Computed values

formula & symmetry & method & magnetic moment per atom [μ_B/atom] \\
\hline
monoclinic HgMn$_2$SnCl$_8$ & P2/m & r²SCAN+U+rVV10 & 0.0 \\